First-principles data

[DFT-r2SCAN] FeNiRh2 (I-4m2): hull distance = 58 meV per atom, E_coh per atom = 5.12 eV/atom, D(E_F) = 1.07 per eV per atom, bare electronic specific heat coefficient γ = 10.08 mJ/(mol K²), density = 10.4 g/cc
[PBEsol+DMFT] cubic RhPt3 (Pm-3m, No. 221): Sommerfeld coefficient = 20.600 mJ/(mol K²)
[PET-OMAD-S (machine-learned potential)] Al2PSb (R-3m): frequency of the lowest Γ-point optical mode (negative values denote imaginary frequencies) = 108.8 cm⁻¹, coefficient of linear expansion at room temperature averaged over the three principal axes = 18.11 ×10⁻⁶ K⁻¹, Grüneisen parameter at room temperature = 2.147, Cp (300 K) = 96.12 J/(mol K), S(298.15 K) = 130.96 J/(mol K)
[DFT-r2SCAN] tetragonal Au4MgBa2Ge3 (P-4m2, No. 115): hull distance = 41 meV per atom, E_coh per atom = 3.69 eV/atom, D(E_F) = 0.37 per eV per atom, bare electronic specific heat coefficient γ = 8.8 mJ/(mol K²), density = 9.39 g/cc, formation energy per atom including spin-orbit coupling = -0.592 eV/atom
[PBEsol+DMFT] trigonal Ti2N (P-3m1, No. 164): Sommerfeld coefficient = 11.199 mJ/(mol K²)
[DFT-r2SCAN] orthorhombic CoScSi3 (Cmmm, No. 65): hull distance = 19 meV per atom, E_coh per atom = 5.12 eV/atom, D(E_F) = 0.42 per eV per atom, bare electronic specific heat coefficient γ = 4.95 mJ/(mol K²), density = 4.15 g/cc
[DFT-r2SCAN] monoclinic BeZnSe2 (Cm, No. 8): C_v(50 K) = 23.6 J/(mol K), C_v(100 K) = 51.2 J/(mol K), C_v(200 K) = 77.2 J/(mol K), C_v(298 K) = 87.6 J/(mol K), C_v(600 K) = 96.4 J/(mol K), C_v(1000 K) = 98.4 J/(mol K)
[DFT-r2SCAN] CaCo2GeAs (I4mm): hull distance = 48 meV per atom, E_coh per atom = 4.17 eV/atom, D(E_F) = 0.48 per eV per atom, bare electronic specific heat coefficient γ = 5.60 mJ/(mol K²), density = 6.28 g/cc
[DFT-r2SCAN] tetragonal IrCrV2N (P4/mmm, No. 123): hull distance = 102 meV per atom, E_coh per atom = 5.63 eV/atom, D(E_F) = 0.61 per eV per atom, bare electronic specific heat coefficient γ = 7.20 mJ/(mol K²), density = 10.16 g/cc, formation energy per atom including spin-orbit coupling = -0.684 eV/atom
[DFT-r2SCAN] cubic Zn4PdSc (F-43m, No. 216): hull distance = 28 meV per atom, E_coh per atom = 2.75 eV/atom, D(E_F) = 0.74 per eV per atom, bare electronic specific heat coefficient γ = 10.44 mJ/(mol K²), density = 7.63 g/cc
[r²SCAN+rVV10] rhombohedral Rb8I4Br3Cl (R-3m, No. 166): entropy of lattice vibrations at 50 K = 221 J/(mol K), entropy of lattice vibrations at 100 K = 450 J/(mol K), entropy of lattice vibrations at 200 K = 712 J/(mol K), entropy of lattice vibrations at 298 K = 869 J/(mol K), entropy of lattice vibrations at 600 K = 1147 J/(mol K), entropy of lattice vibrations at 1000 K = 1350 J/(mol K)
[PBEsol+DMFT] Y2ReRu2 (Immm): Sommerfeld coefficient = 6.800 mJ/(mol K²)